With r2SCAN, we obtain for Ca2PtAl3 (P6_3/mmc, No. 194) an E_hull of 0.0 meV per atom, an atomisation energy per atom of 4.18 eV per atom, an electronic density of states at the Fermi level N(E_F) of 0.39 per eV per atom, a γ_bare of 5.58 mJ/(mol K²), a volumetric mass density of 5.00 g/cm^3 and a formation energy E_f calculated with spin–orbit coupling (SOC) of -0.742 eV per atom.

With r²SCAN+DMFT at 600 K with a fixed double counting, we obtain for TiNbMn2Ge2 (P-62m) (double counting: fixed, bands: r2scan, kelvin: 600) a proportion of states on the magnetic ions at the poorer edge of the DMFT band gap, defined as 0 if the gap is absent or set by a broad band of 0.00 % and an electronic heat capacity coefficient by DMFT of 22.8 mJ/(mol K²).

With r2SCAN, we obtain for V4MoSn (P4/mmm, No. 123) an E_hull of 90 meV per atom, an atomisation energy per atom of 4.65 eV per atom, an electronic density of states at the Fermi level N(E_F) of 0.61 per eV per atom, a γ_bare of 8.58 mJ/(mol K²), a volumetric mass density of 7.62 g/cm^3 and a formation energy E_f calculated with spin–orbit coupling (SOC) of -0.051 eV per atom.

With r2SCAN, we obtain for GdPdSb (P6_3mc, No. 186) an E_hull of 43 meV per atom, an atomisation energy per atom of 4.71 eV per atom, an electronic density of states at the Fermi level N(E_F) of 0.10 per eV per atom, a γ_bare of 0.66 mJ/(mol K²), a volumetric mass density of 9.32 g/cm^3 and a formation energy E_f calculated with spin–orbit coupling (SOC) of -1.154 eV per atom.

With r2SCAN, we obtain for Nb5Ni (Cmmm, No. 65) an E_hull of 81 meV per atom, an atomisation energy per atom of 6.14 eV per atom, an electronic density of states at the Fermi level N(E_F) of 0.90 per eV per atom, a γ_bare of 12.66 mJ/(mol K²) and a volumetric mass density of 8.64 g/cm^3.

Calculations on Mn5Ge2 (Ibam, No. 72) with r2SCAN yield a C_V,m at 50 K of 44.8 J/(mol K), a C_V,m at 100 K of 109.9 J/(mol K), a C_V,m at 200 K of 153.3 J/(mol K), a C_V,m at 298 K of 164.5 J/(mol K), a C_V,m at 600 K of 172.2 J/(mol K) and a C_V,m at 1000 K of 173.6 J/(mol K).

With r2SCAN, we obtain for Mg4Pd2GeSi (P-6m2, No. 187) an E_hull of 100 meV per atom, an atomisation energy per atom of 3.38 eV per atom, an electronic density of states at the Fermi level N(E_F) of 0.27 per eV per atom, a γ_bare of 5.12 mJ/(mol K²) and a volumetric mass density of 4.88 g/cm^3.

With r2SCAN, we obtain for VMnCoRu (F-43m, No. 216) an E_hull of 52 meV per atom, an atomisation energy per atom of 4.95 eV per atom, an electronic density of states at the Fermi level N(E_F) of 0.24 per eV per atom, a γ_bare of 2.32 mJ/(mol K²) and a volumetric mass density of 8.65 g/cm^3.

Calculations on HoAsSe (Pnma, No. 62) with r²SCAN, harmonic, at constant volume yield a r²SCAN-calculated harmonic lattice heat capacity C_v at 298 K of 72.0 J/(mol K).

With r2SCAN, we obtain for Li4AlRhO6 (C2, No. 5) an E_hull of 11 meV per atom, an atomisation energy per atom of 4.75 eV per atom, an electronic density of states at the Fermi level N(E_F) of 0.19 per eV per atom, a γ_bare of 5.3 mJ/(mol K²) and a volumetric mass density of 4.14 g/cm^3.

With PBEsol+DMFT, we obtain for CoCu7 (Fm-3m, No. 225) (remark: not the ground state) a Sommerfeld parameter γ of 36.776 mJ/(mol K²).

Calculations on Rb3PbCl5 (Pnma, No. 62) with r²SCAN+rVV10 yield a C_V,m at 50 K of 117.0 J/(mol K), a C_V,m at 100 K of 181.8 J/(mol K), a C_V,m at 200 K of 212.4 J/(mol K), a C_V,m at 298 K of 218.7 J/(mol K), a C_V,m at 600 K of 223.2 J/(mol K) and a C_V,m at 1000 K of 224.1 J/(mol K).